* NaAgLiSb (P6₃mc): DFT (r2SCAN) unit cell volume 176.0 Å³, number of formula units Z 2
* Mg3In3Si2 (Pm): DFT-PBE unit cell volume (8 atoms) 183.0 Å³
* TaVMn₂Ir₂Al₂ (P4̄m2): DFT (r2SCAN) conventional cell volume 107.0 Å³, number of formula units Z 1
* NaPo (P6₃/mmc): r2SCAN+rVV10 volume of the conventional unit cell 269.7 Å³, number of formula units Z 4
* Nd3Mg13 (R3m): DFT-PBE unit-cell volume (hexagonal axes) 1244 Å³, number of atoms in the cell 48
* AlInGa₂Sb₄ (P222): optB88-vdW unit cell volume (8 atoms) 211.9 Å³, volume per atom 26.49 Å³
* Cu₂TiTe₃ (C2/m): r2SCAN+rVV10 unit-cell volume (Z = 4) 555.4 Å³
* MgCdC₁₂ (P6/mmm): PET-OMAD-S (machine-learned potential) unit-cell volume 178.0 Å³, number of atoms in the cell 14
* P (Im-3m): r2SCAN+rVV10 cell volume 28.38 Å³, number of atoms in the cell 2
* InAlSbAs (R3m): revPBE volume of the unit cell (hexagonal axes) 362.6 Å³, number of formula units Z 3
* Ag₂TaNbO₆ (C2): SevenNet-l3i5 (machine-learned potential) unit-cell volume 338.4 Å³, number of formula units Z 2
* SnGeSi₈ (Imm2): GFN1-xTB (tight binding) unit cell volume 460.9 Å³, number of atoms in the cell 20, volume per atom 23.04 Å³